Simulation summary

At the r²SCAN+SOC level, electrons in C₄H₅AgN₄S₂ [P1̄, no. 2] shows a max. power factor/τ (T = 300 K) of 8.3 ×10¹⁰ W/(m K² s), a max. power factor/τ (T = 600 K) of 9.7 ×10¹⁰ W/(m K² s) and a max. power factor/τ (T = 900 K) of 9.1 ×10¹⁰ W/(m K² s).
At the r²SCAN+SOC level, holes in Bi₂Sn₂Te₅ [P3̄m1, no. 164] (remark: The undoped crystal's own electrons and holes change the coefficient by 10 μV/K or more up to 10¹⁹ per cm³ at 300 K, up to 10²⁰ at 600 K and up to 10²⁰ at 900 K, and the second set's often at heavier doping and lower temperature too. Those values hang on the overlap, and on giving electrons and holes the same relaxation time. r2SCAN can close a real gap. HSE06 gives these bands no gap) shows a max. power factor/τ (T = 300 K) of 28 ×10¹⁰ W/(m K² s) and a max. power factor/τ (T = 600 K) of 49 ×10¹⁰ W/(m K² s).